Calculations on a neutral Va_Si center (site 10 of 12) in rhombohedral CSi6 (space group R3m, no. 160) (42-atom simulation cell) with HISS yield an electronic density of states near the Fermi level (within about 0.4 eV) of 0.138 states/eV per atom. Calculations on orthorhombic LaNb2ScSi2 (space group Ima2, no. 46) with HSEsol yield an electronic density of states near the Fermi level (within about 0.4 eV) of 0.551 states/eV per atom. Calculations on tetragonal Fe2Si (space group P4/mmm, no. 123) (ferromagnetic (110) sheets with alternating magnetization) with r2SCAN-L yield an electronic density of states near the Fermi level (within about 0.4 eV) of 0.613 states/eV per atom and a highest spin magnetic moment among all atomic sites of 2.666 Bohr magnetons. Calculations on a neutral Se_S center (site 5 of 7) in triclinic Nb2S7SeW2 (space group P1, no. 1) (24-atom simulation cell) with mBEEF yield an electronic density of states near the Fermi level (within about 0.4 eV) of 0.453 states/eV per atom.